DFT results

We ran Boltzmann equation in PET-OMat, on a structure that the potential relaxed and DFT didn't, with Cu's mass set to 197 on GdCuO2 [R-3m] (temperature: 300, mass of: Cu, mass: 197.0) and found that its mean width of the phonons, as a share of their frequency, at 300 K by the Boltzmann equation in a learned potential, with one element's mass changed is 2.33 %, its share of the lattice thermal conductivity that is tunnelling between modes at 300 K by the Boltzmann equation in a learned potential, with one element's mass changed is 1.04 %, its share of the heat-carrying phonons' scattering that is by four-phonon collisions at 300 K by the Boltzmann equation in a learned potential, with one element's mass changed is 22.4 % and its free path beyond which half of the heat is carried at 300 K by the Boltzmann equation in a learned potential, with one element's mass changed is 68.4 nm.